r²SCAN+rVV10 run on CdCa₃Cl₈ [R3̄m] finished: in-plane (ab) electron effective mass = 0.46 m0, electron effective mass along c = 0.75 m0
r2SCAN run on V₂PaScO₈ [I4̄] finished: in-plane (ab) electron effective mass = 8.2 m0, electron effective mass along c = 10 m0
r²SCAN+U run on URb₂Cl₅F [Cm] finished: electron m* at 19° relative to the a axis = 18 m0, me*[010] = 22 m0, electron effective mass at 19° from the normal to the ab plane = 30 m0
r2SCAN run on RbTbO2 [R-3m] finished: in-plane (ab) electron effective mass = 0.57 m0, electron effective mass along c = 0.63 m0
r2SCAN run on CuMg₂Ba₂P₃ [P6₃/mmc] finished: in-plane (ab) electron effective mass = 0.59 m0, electron effective mass along c = 16 m0
r²SCAN+rVV10 run on C₄H₁₀O [P1] finished: electron effective mass at 19° from the normal to the ab plane = 1.4 m0, effective mass of electrons (21° from the normal to the a–c plane) = 2.7 m0, electron m* at 18° relative to the a axis = 4.7 m0
r²SCAN+U run on VMg₃O₄ [Cmmm] finished: me*[010] = 0.38 m0, effective mass of electrons along the crystallographic a axis = 0.38 m0, electron effective mass along c = 0.39 m0
r²SCAN+rVV10 run on ordered Cs₀.₇₅K₀.₂₅S [Immm] finished: me*[010] = 0.29 m0, effective mass of electrons along the crystallographic a axis = 1.2 m0
r²SCAN+rVV10 run on MgSe2O6F2 [P-3] finished: in-plane (ab) electron effective mass = 0.66 m0, electron effective mass along c = 0.83 m0
r2SCAN run on gamma-magnesium hydride [Pbcn] finished: electron effective mass along c = 0.36 m0, effective mass of electrons along the crystallographic a axis = 0.56 m0, me*[010] = 0.94 m0
r²SCAN+U run on K₂MoB₂O₆ [P1̄] finished: electron m* at 2° relative to the a axis = 1.4 m0, effective mass of electrons (14° from the normal to the a–c plane) = 8.5 m0
r2SCAN run on Sr4Th3ZrN8 [R-3m] finished: in-plane (ab) electron effective mass = 0.45 m0, electron effective mass along c = 0.46 m0
r²SCAN+rVV10 run on Cd2PdCl8 [C2/m] finished: me*[010] = 5.0 m0, electron effective mass me* at 20° to [101] = 13 m0, electron effective mass me* at 18° to [101̄] = 27 m0
r2SCAN run on HfTi2Pt4Sb4 [I-42m] finished: in-plane (ab) electron effective mass = 1.9 m0, electron effective mass along c = 0.53 m0
r²SCAN+rVV10 run on PdCa₃Sb₂ [Pnma] finished: electron effective mass along c = 0.53 m0, me*[010] = 0.61 m0, effective mass of electrons along the crystallographic a axis = 0.73 m0
r²SCAN+U run on Cs2BaCo2O6 [C2/m] finished: me*[010] = 2.7 m0, effective mass of electrons along the crystallographic a axis = 44 m0
r2SCAN run on Li2CrTi2S6 [C2/m] finished: electron m* at 2° relative to the a axis = 0.74 m0, me*[010] = 2.6 m0, electron effective mass at 2° from the normal to the ab plane = 5.2 m0
r2SCAN run on PtTlLiF₆ [P3̄1c] finished: in-plane (ab) electron effective mass = 6.8 m0, electron effective mass along c = 4.9 m0
r²SCAN+rVV10 run on Tl3YCl6 [C2] finished: electron effective mass me* at 10° to [101̄] = 0.72 m0, me*[010] = 0.89 m0, electron effective mass me* at 3° to [101] = 0.95 m0
r²SCAN+rVV10 run on Pb₄(CO₃)Cl₆·H₂O [P2₁/m] finished: me* at 5° from the (100) plane normal = 0.45 m0, me*[010] = 0.63 m0, electron mass 5° off the c-axis = 0.69 m0
r²SCAN+rVV10 run on CsSnIBr2 [P4/mmm] finished: in-plane (ab) electron effective mass = 1.0 m0, electron effective mass along c = 0.040 m0
r²SCAN+rVV10 run on C16H14CoN4O2S2 [P-1] finished: electron effective mass me* at 12° to [11̄1] = 7.0 m0, electron effective mass me* at 34° to [101̄] = 23 m0, electron effective mass me* at 16° to [111] = 48 m0
r²SCAN+rVV10 run on C₇H₈BrNO₂ [P2₁/c] finished: electron effective mass me* at 3° to [101̄] = 2.2 m0, me* at 22° from the (100) plane normal = 2.5 m0, me*[010] = 9.8 m0
r²SCAN+U run on Mg30FeSnO32 [P4/mmm] finished: in-plane (ab) electron effective mass = 3.6 m0, electron effective mass along c = 2.4 m0